Computed values

We ran r²SCAN on a random solid solution of Ag3As0.75P0.25O4 in P-43n (remark: The cell didn't keep the structure that is given, since the atoms of one kind of site moved 0.27 Å together, so its values are those of a distorted form) and found that its energy of formation is -0.9 eV/atom.